formula	space group	theory	result
TaThC2	Pnma	DFT-r2SCAN	unit cell volume 239.5 Å³; number of atoms in the cell 16; volume per atom 14.97 Å³
Cu2Ca3SrSb2	P-4m2	DFT (LDA)	unit cell volume 196.5 Å³; number of formula units Z 1
Al3MgSr2	Cm	DFT-PBEsol	unit cell volume (Z = 2) 312.6 Å³; volume per atom 26.05 Å³
Rb3Co2F7	I4/mmm	r²SCAN+U	unit cell volume (Z = 2) 374.6 Å³